amorphous Sb16S66.4Se17.6 | a learned potential (remark: the network and its density may be an artifact of the potential) | mass density ρm: 3.227 g/cc | total atom concentration: 35.539 atoms/nm³
trigonal Cd2 Cs1 Na1 P2 (space group P3̄m1) | DFT (r2SCAN) | D_calc: 4.543 g/cc | average nearest-neighbour interatomic distance: 2.857 Å | lattice parameter a: 4.417 Å | lattice parameter c: 9.575 Å | average distance from the Na site to its 12 nearest neighbors: 3.174 Å
amorphous Sb15Si15Se70 | r2SCAN+rVV10 (remark: a learned potential made the glass) | material density: 4.183 g/cc | Young's modulus (Y): 13.849 GPa | ⟨CN⟩: 2.517 | mean nearest-neighbour bond distance: 2.435 Å | formation energy per atom (E_form): -0.238 eV/atom
amorphous tantalum titanium oxide (Ta₀.₇₆Ti₀.₂₄O₂.₃₈) | r2SCAN+rVV10 (remark: a learned potential made the glass) | material density: 6.909 g/cc | Young's modulus (Y): 98.746 GPa | mean coordination of the cations: 5.632 | mean nearest-neighbour bond distance: 1.951 Å | formation energy per atom (E_form): -3.080 eV/atom
Cd4SiS6 (space group Cc) | r2SCAN+rVV10 | D_calc: 4.42 g/cc | energy relative to competing phases: -18 meV atom⁻¹ | atomisation energy per atom: 3.40 eV/atom; vs experiment: density 4.446 g/cm³ (monoclinic, calculated from lattice parameters)
monoclinic Ge2 Pb1 Sn1 Ti4 (space group P2/m) | DFT (r2SCAN) | D_calc: 7.017 g/cc | average nearest-neighbour interatomic distance: 2.625 Å | lattice parameter a: 6.256 Å | lattice parameter b: 3.610 Å | lattice parameter c: 7.249 Å | cell angle beta (conventional cell): 106.7 degrees
LiCuCr4Te8 (space group F-43m) | DFT (r2SCAN) | D_calc: 5.97 g/cc | energy relative to competing phases: 13 meV atom⁻¹ | atomisation energy per atom: 3.17 eV/atom | electronic density of states at the Fermi level N(EF): 0.38 per eV per atom
orthorhombic Bi1 Co1 Se1 (space group Pmn2₁) | DFT (r2SCAN) | D_calc: 9.689 g/cc | average nearest-neighbour interatomic distance: 2.456 Å | lattice parameter a: 3.778 Å | lattice parameter b: 5.144 Å | lattice parameter c: 6.118 Å | average distance from the Se site to its 3 nearest neighbors: 2.433 Å
a-Se-S-As (31 at.% S and 13 at.% As, balance Se) | r2SCAN+rVV10 (remark: a learned potential made the glass) | material density: 3.62 g/cc
perovskite CaZrS3 (space group Pnma) | r2SCAN+rVV10 | D_calc: 3.43 g/cc | energy relative to competing phases: 19 meV atom⁻¹ | atomisation energy per atom: 5.54 eV/atom
triclinic Nb4 S4 Sb3 Se4 (space group P1̄) | r2SCAN+rVV10 | D_calc: 5.55 g/cc | energy relative to competing phases: 50 meV atom⁻¹ | atomisation energy per atom: 4.78 eV/atom | electronic density of states at the Fermi level N(EF): 0.55 per eV per atom
hexagonal Bi2 Co1 Hf6 (space group P6̄2m) | DFT (r2SCAN) | D_calc: 13.45 g/cc | energy relative to competing phases: -19 meV atom⁻¹ | atomisation energy per atom: 5.54 eV/atom | electronic density of states at the Fermi level N(EF): 0.55 per eV per atom
InGaAsP (space group R3m) | DFT (r2SCAN) | D_calc: 4.908 g/cc | average nearest-neighbour interatomic distance: 2.429 Å | lattice parameter a: 4.080 Å | lattice parameter c: 40.90 Å | average nearest-neighbor distance for phosphorus atoms: 2.325 Å | average nearest-neighbor distance for arsenic atoms: 2.325 Å
orthorhombic Al4 Ba3 Pt4 (space group Cmcm) | DFT (r2SCAN) | D_calc: 8.21 g/cc
tetragonal Ir1 V2 (space group I4/mmm) | DFT (r2SCAN) | D_calc: 12.14 g/cc | average nearest-neighbour interatomic distance: 2.553 Å | lattice parameter a: 2.969 Å | lattice parameter c: 9.122 Å | average distance from the Ir site to its 8 nearest neighbors: 2.634 Å
amorphous gallium indium tin zinc oxide (In/(Ga+In+Sn+Zn) = 0.29, Sn/(Ga+In+Sn+Zn) = 0.29, Zn/(Ga+In+Sn+Zn) = 0.12) | r2SCAN+rVV10 (remark: a learned potential made the glass) | material density: 6.33 g/cc